Simulation summary

Rb3Pb2Br5Cl2 (I4/mmm, tetragonal) / r²SCAN+rVV10 / effective mass of holes in the a–b plane 0.21 m_e